First-principles data

At the MACE-MPA-0 (machine-learned potential) level, CoAl7 (space group Pmmm) shows a conventional cell volume (8 atoms) of 120.7 Å³.
According to r2SCAN+rVV10, Cm(NO3)(SO4)·3H2O (space group P21/m) has a unit cell volume of 373.5 Å³ and a number of atoms in the cell of 38.
According to rigid-ion Morse (force field), B3 ZnO has a unit cell volume of 93.24 Å³ and a number of formula units Z of 4.
According to r2SCAN, SrAg2SnF8 (space group P2/m) has a unit-cell volume (12 atoms) of 181.0 Å³ and a volume per atom of 15.08 Å³.
At the PET-OMat-S (machine-learned potential) level, PtPd2Ni5Si8 (space group Pm) shows a unit cell volume of 212.8 Å³ and a number of formula units Z of 1.
At the r2SCAN+U level, LaCu3AlTc3O12 (space group R-3) shows a unit cell volume (hexagonal axes, Z = 3) of 627.0 Å³ and a volume per atom of 10.45 Å³.
According to r2SCAN+D3(BJ), HfNbSeSTe2 (space group P1) has a cell volume of 306.2 Å³ and a number of atoms in the cell of 12.
At the r2SCAN level, FrY2CuS4 (space group Cmcm) shows a volume of the conventional unit cell of 792.6 Å³ and a number of formula units Z of 4.
At the r2SCAN level, V5Si3 (space group I4/mcm) shows a unit cell volume (32 atoms) of 410.6 Å³.
At the revPBE+D3 level, YBCO (Ba2YCu3O7) shows a cell volume of 172.5 Å³, a number of formula units Z of 1 and a volume per atom of 13.27 Å³.
According to HSE06, SrZn2Ge2 (space group P-3m1) has a unit cell volume of 116.1 Å³ and a number of atoms in the cell of 5.
At the r2SCAN+rVV10 level, AgIn2SbTe2 (space group I-4m2) shows a cell volume V (12 atoms) of 406.6 Å³.